crystal & space group & system & method & remark & result \\
\hline
LaYPt2 & Amm2 & (110) surface, 10.2 Å film & MS-B86bl & - & WF 2.89 eV \\
VBO$_{4}$ & I$\bar{4}$, No. 82 & - & r²SCAN & - & Δa/a$_{0}$ in percent at a ΔV/V$_{0}$ of 1% 0.47; linear strain along c (%) per 1% increase in volume 0.05 \\
Mn3Co2RuAs3 & Amm2 & - & r²SCAN & - & slope of ln(magnetic moment) vs. ln(volume) 1.19; B 129 GPa \\
ordered Mg$_{0.5}$Zn$_{0.5}$Se & P3m1, No. 156 & hole transport & HSE06+SOC & - & Seebeck coefficient at room temperature and a carrier concentration of 1e+18 cm⁻³ 563 μV K⁻¹; Seebeck coefficient at room temperature and a carrier concentration of 1e+19 cm⁻³ 366 μV K⁻¹; Seebeck coefficient at room temperature and a carrier concentration of 1e+20 cm⁻³ 178 μV K⁻¹; Seebeck coefficient at room temperature and a carrier concentration of 1e+21 cm⁻³ 51 μV K⁻¹ \\
Ba$_{2}$CaSe$_{3}$ & Fddd, No. 70 & - & r2SCAN+rVV10 & - & E$_{hull}$ 45 meV atom⁻¹; crystal binding energy relative to isolated atoms 4.79 eV per atom; volumetric mass density 4.70 g/cm³ \\
La$_{2}$Cu$_{5}$Zn$_{12}$ & R$\bar{3}$m, No. 166 & - & r²SCAN & - & free-carrier plasma energy without interband screening 4.14 eV; smallest principal value of unscreened ħω_p 3.83 eV; first (lowest) plasmon energy 12.43 eV; negative of the ratio of the real to the imaginary part of the permittivity at 633 nm 0.43; percentage of solar radiation absorbed by an opaque slab 30 %; T$_{vis}$ of a 10 nm film 23 % \\
Sr$_{4}$RhTaO$_{8}$ & Cmmm, No. 65 & tungsten dopant on a tantalum site (W$_{Ta}$) & r2SCAN with HSE06 band edges & - & unpaired-electron count n$_{unp}$ at a net charge of +1 0.00; unpaired-electron count n$_{unp}$ at a net charge of 0 1; unpaired-electron count n$_{unp}$ at a net charge of -1 2 \\
La2Cu2In3 & C2/m & - & r²SCAN & - & shortest Cu–In distance 2.64 angstrom; shortest La–Cu distance 3.11 angstrom \\
CaMg$_{2}$CrN$_{4}$ & Pmn2$_{1}$, No. 31 & at 300 K & r²SCAN & - & κ$_{ph}$ 11 W/m-K; isotopically pure κ$_{ph}$ 11 W/m-K; lattice thermal conductivity at a grain size of 100 nm 6.0 W/m-K; lattice thermal diffusivity (D$_{lat}$) 4.6 mm²/s; C$_{V}$ 2.27 MJ/(m³ K); heat-capacity-weighted relative anharmonic linewidth (% of phonon frequency) 1.3 \\
YScV$_{2}$O$_{8}$ & I$\bar{4}$, No. 82 & +0.75% biaxial strain in the (001) plane & r²SCAN & - & min. optical phonon freq. at Γ (imag. as negative) 162.4 cm-1; one-third of the trace of the high-frequency dielectric tensor 5.058; directionally averaged long-wavelength refractive index 2.249; birefringence (n$_{e}$ − n$_{o}$) -0.127 \\
Mn$_{3}$Ga(112) deposited on rhombohedral Al$_{2}$O$_{3}$(01$\bar{1}$2) & - & - & r2SCAN+rVV10 & - & shortest nearest-neighbor distance across the interface 2.14 angstrom; interface dipole Δ 0.86 eV \\
Ti$_{6}$SeO$_{5}$ & P$\bar{6}$2m, No. 189 & +1% biaxial strain in the (10-10) plane & GFN1-xTB (tight binding) & - & E$_{strain}$ 2.113 meV atom⁻¹; mean in-plane normal stress in the tension-positive convention 2.867 GPa \\
K2PtSe2 & Immm & - & r2SCAN+rVV10 & - & average on-site harmonic force constant for potassium 33 N/m; average on-site harmonic force constant for platinum 200 N/m; average on-site harmonic force constant for selenium 123 N/m \\
ScTiMn4 & R3m & double counting: fixed, bands: pbesol, kelvin: 600 & PBEsol+DMFT at 600 K with a fixed double counting & - & DMFT magnetic-ion character of the band-edge states (lesser of the two edge values, 0 if there is no gap or a broad band defines it) 0.00 % \\
Zr$_{6}$C$_{3}$N$_{2}$ & C2/m, No. 12 & (131) face, terminated by Zr$_{6}$C$_{3}$N$_{2}$ over Zr$_{6}$C$_{3}$N$_{2}$ & r²SCAN & - & WF 3.10 eV \\
LuCuS2 & Pnma & - & r²SCAN & - & RMS atomic displacement (S, a axis, 298 K) 0.090 angstrom; rms displacement u$_{rms}$ of S along [010] at T = 298 K 0.087 angstrom; S c-axis RMS displacement at 298 K 0.089 angstrom \\
MnPd3Ge2 & Pnma & - & r²SCAN & - & Mn atomic magnetic moment μ(Mn) 3.97 Bohr magnetons \\
Mg$_{2}$MoPt$_{9}$ & P4/mmm, No. 123 & - & r²SCAN & - & V$_{zz}$(Mg) 0.09 ×10²¹ V/m²; quadrupole asymmetry parameter for magnesium 0.00; absolute value of the nuclear quadrupole coupling constant of magnesium 0.447 MHz; frequency of the uppermost Mg NQR line 0.134 MHz; quadrupole asymmetry parameter for molybdenum 0.00 \\
Ca$_{4}$GeP$_{4}$ & P4$_{2}$/nmc, No. 137 & - & r2SCAN+SOC & The undoped crystal's own electrons and holes change the coefficient by 10 μV/K or more up to 10¹⁹ per cm³ at 600 K and up to 10²⁰ at 900 K, and the second set's often at heavier doping and lower temperature too. Those values, of which some even have their sign reversed, hang on the gap, and on giving electrons and holes the same relaxation time. r2SCAN usually makes a gap too narrow. HSE06 gives these bands a gap of 0.79 eV & undoped electrical conductivity over relaxation time along the a axis at room temperature 0.00083 ×10¹⁸ per Ω m s; undoped electrical conductivity over relaxation time along the a axis at 600 K 0.13 ×10¹⁸ per Ω m s; undoped electrical conductivity over relaxation time along the a axis at 900 K 0.84 ×10¹⁸ per Ω m s; intrinsic c-axis conductivity per unit relaxation time (σ$_{c}$/τ) at room temperature 0.00035 ×10¹⁸ per Ω m s; intrinsic c-axis conductivity per unit relaxation time (σ$_{c}$/τ) at T = 600 K 0.056 ×10¹⁸ per Ω m s; intrinsic c-axis conductivity per unit relaxation time (σ$_{c}$/τ) at T = 900 K 0.41 ×10¹⁸ per Ω m s \\
RbZn2MnCl8 & P-1 & - & r2SCAN+U+rVV10 & - & Mn atomic magnetic moment μ(Mn) 3.86 Bohr magnetons \\
CsRb$_{2}$KF$_{4}$ & Imm2, No. 44 & on the lattice of CsRb2AgF4 & GGA-PBEsol & without LO-TO splitting & highest phonon wavenumber at q = 0 (without LO–TO splitting) 333 cm-1 \\
Cu9Zn2Ga & P4/mmm & - & r²SCAN & - & hyperbolic bandwidth 0.00 eV; average interband ε₂ between 800 and 2500 nm 15 \\
BiSc$_{4}$N$_{3}$ & P6$_{3}$/mmc, No. 194 & - & r²SCAN & - & C11 287 GPa; C12 94.8 GPa; C13 67.7 GPa; C33 256 GPa; C44 75.5 GPa \\
zinc-blende GaP & - & zinc hopping between interstitial positions, charge state 0 & r²SCAN & - & migration energy for three-dimensional diffusion 1.10 eV \\
SrYbZn$_{2}$O$_{2}$S$_{2}$ & P3m1, No. 156 & - & r²SCAN & - & shortest Zn–O distance 1.89 angstrom; shortest Yb–O distance 2.31 angstrom; shortest Sr–O distance 2.36 angstrom; shortest Zn–S distance 2.38 angstrom \\
Zn$_{3}$PI$_{3}$ & Pm, No. 6 & - & r2SCAN+rVV10 & - & V$_{zz}$(P) 0.73 ×10²¹ V/m²; quadrupole asymmetry parameter for phosphorus 0.09 \\
InGaZnO$_{4}$ & P2/m, No. 10 & nitrogen dopant on an oxygen site complexed with a nitrogen dopant on an oxygen site (N$_{O}$–N$_{O}$), an ordered alloy & PBE0 & N_O–N_O(+4) can rearrange into a lower defect; N_O–N_O(+4) may not be converged; N_O–N_O(+3) may not be converged & (+3/+4) transition level above the valence band 1.74 eV \\
stannite-type Cu$_{2}$FeGeSe$_{4}$ & - & - & HSE06 & - & calculated band gap 1.26 eV \\
Ba$_{2}$ZnIn & Fm$\bar{3}$m, No. 225 & - & SCAN+rVV10 & - & density of states within about 0.2 eV of the Fermi energy 0.758 states/eV per atom; average Fermi velocity 4.823 10⁵ m/s \\
Ca2ScRh7P3 & I-4m2 & neutral P vacancy (5-fold site), 26-atom cell, from the pure elements & GGA-PBEsol & - & formation energy E$_{f}$ 4.22 eV \\
Si5GeSn4 & R3m & - & LDA & - & density of states within about 0.2 eV of the Fermi energy 0.027 states/eV per atom \\
La3Ru4Sn13 & Pm-3n & - & r²SCAN & - & heat of formation -0.45 eV per atom \\